Simulation summary

r2SCAN+U predicts that manganous sulfate (MnSO4) (space group Pmn21) has a Néel transition temperature of 19 K, a TMF of 28 K, a Weiss temperature of -39 K, a spin-wave bandwidth of 3.0 meV, a maximum magnon velocity of 1.3 km/s and a smallest spin wave velocity of 0.96 km/s. As measured, MnSO4 (Cmcm) has a Curie-Weiss temperature of -24 K (Curie-Weiss fit to paramagnetic susceptibility). As measured, MnSO4 (orthorhombic, Cmcm) has a Néel temperature of 11 K.
r2SCAN+U predicts that Cs2SrNiF6 (space group Fm-3m) has a Néel transition temperature of 0.93 K, a TMF of 1.3 K, a Weiss temperature of -1.2 K and a spin-wave bandwidth of 0.33 meV.
r²SCAN predicts that V3AsN (space group Cmcm) (remark: The state that began with all its spins parallel has lost its moments, and lies 15 meV per spin above this order in r2SCAN, which is far less than parallel spins do in the model. So its spins don't follow the model, and none of these values can be relied on) has a Néel transition temperature of 298 K, a TMF of 630 K and a Weiss temperature of -516 K.